Simulation summary

At the r²SCAN level, sodium chromate(VI) (Na2CrO4) in Cmcm, No. 63 shows a distance to the next valence band of 0.07 eV. At the PBEsol level, Ga2NP in Pmn21 (remark: without LO-TO splitting) shows a top optical phonon of 566 cm-1. According to HSE06, SrInP in Pnma has a calculated band gap with spin-orbit coupling of 0.00 eV. At the r2SCAN+U+rVV10 shifted to the HSE06 gap level, K2MgMnCl6 in R-3m, No. 166 shows a refractive index at long wavelengths of 1.68, an electronic permittivity of 2.81, a refractive index at 589 nm of 1.70, a birefringence at long wavelengths of 0.009, a birefringence at 589 nm of 0.009 and a Abbe number of 47.